CaLaGa₄ [Imm2, orthorhombic] by PET-OMat-S (machine-learned potential) (remark: doubtful: it relaxed to a cell whose proportions differ from the given one's by over 8%) -> G_Hill 32.20 GPa, Young's modulus (Voigt–Reuss–Hill average) 80.30 GPa, VRH Poisson's ratio 0.247, polycrystalline P-wave velocity 4.121 km s⁻¹, transverse acoustic velocity vT in polycrystalline form 2.389 km s⁻¹, θD from the mean sound velocity 279.8 K
MgNi₂O₃ [C2/m, monoclinic] by rigid-ion Morse (force field) -> G_Hill 110.5 GPa, Young's modulus (Voigt–Reuss–Hill average) 276.4 GPa, VRH Poisson's ratio 0.250, polycrystalline P-wave velocity 7.666 km s⁻¹, transverse acoustic velocity vT in polycrystalline form 4.425 km s⁻¹, θD from the mean sound velocity 695.5 K
MgHgTh2N4 [Pmm2] by HSE06 -> G_Hill 51.76 GPa, Young's modulus (Voigt–Reuss–Hill average) 132.4 GPa, VRH Poisson's ratio 0.279, polycrystalline P-wave velocity 4.218 km s⁻¹, transverse acoustic velocity vT in polycrystalline form 2.335 km s⁻¹, θD from the mean sound velocity 305.5 K
Sn₂Pb₃S₃Se₂ [R-3m, rhombohedral] by PET-MAD-S 1.6 (machine-learned potential) -> G_Hill 25.47 GPa, Young's modulus (Voigt–Reuss–Hill average) 65.75 GPa, elastic tensor component C11 85.38 GPa, elastic tensor component C12 30.41 GPa, elastic tensor component C13 41.96 GPa, elastic tensor component C33 72.08 GPa
Ca₂Pd₄As₃Sb [P-4m2, tetragonal] by PET-OMat-S (machine-learned potential) -> G_Hill 17.02 GPa, Young's modulus (Voigt–Reuss–Hill average) 47.85 GPa, elastic tensor component C11 99.13 GPa, elastic tensor component C12 65.51 GPa, elastic tensor component C13 83.94 GPa, elastic tensor component C33 120.9 GPa
Co₃Ni₃GeSi₅ [Pmm2, orthorhombic] by PET-OMat-S (machine-learned potential) -> G_Hill 66.96 GPa, Young's modulus (Voigt–Reuss–Hill average) 177.9 GPa, VRH Poisson's ratio 0.328, polycrystalline P-wave velocity 6.254 km s⁻¹, transverse acoustic velocity vT in polycrystalline form 3.163 km s⁻¹, θD from the mean sound velocity 465.0 K
WCo₂Cu [I4/mmm, tetragonal] by MACE-MPA-0 (machine-learned potential) -> G_Hill 103.5 GPa, Young's modulus (Voigt–Reuss–Hill average) 272.3 GPa, elastic tensor component C11 316.4 GPa, elastic tensor component C12 188.1 GPa, elastic tensor component C13 218.8 GPa, elastic tensor component C33 344.5 GPa
Ta4Re [R-3m] by MACE-MPA-0 (machine-learned potential) -> G_Hill 86.82 GPa, Young's modulus (Voigt–Reuss–Hill average) 236.1 GPa, elastic tensor component C11 396.0 GPa, elastic tensor component C12 225.8 GPa, elastic tensor component C13 225.4 GPa, elastic tensor component C33 378.0 GPa
Y₄As₃N [Pm-3m, cubic] by PBEsol -> G_Hill 63.71 GPa, Young's modulus (Voigt–Reuss–Hill average) 155.2 GPa, maximum zone-centre vibrational frequency of the computational cell 246.0 cm-1, VRH Poisson's ratio 0.218, polycrystalline P-wave velocity 5.567 km s⁻¹, transverse acoustic velocity vT in polycrystalline form 3.342 km s⁻¹
Zn₂GaAl₃O₈ [R-3m, rhombohedral] by PBEsol -> G_Hill 97.72 GPa, Young's modulus (Voigt–Reuss–Hill average) 251.7 GPa, elastic tensor component C11 346.2 GPa, elastic tensor component C12 126.4 GPa, elastic tensor component C13 112.2 GPa
GdCoC₂ [Cc, monoclinic] by SevenNet-l3i5 (machine-learned potential) -> G_Hill 62.74 GPa, Young's modulus (Voigt–Reuss–Hill average) 166.0 GPa, VRH Poisson's ratio 0.323, polycrystalline P-wave velocity 5.472 km s⁻¹, transverse acoustic velocity vT in polycrystalline form 2.797 km s⁻¹, θD from the mean sound velocity 402.7 K
Al₃MoRu₂ [P4/mmm, tetragonal], using the Ti₃MoRu₂ cell parameters by SevenNet-0 (machine-learned potential) -> G_Hill 34.71 GPa, Young's modulus (Voigt–Reuss–Hill average) 95.53 GPa, elastic tensor component C11 150.4 GPa, elastic tensor component C12 109.0 GPa, elastic tensor component C13 122.5 GPa, elastic tensor component C33 151.1 GPa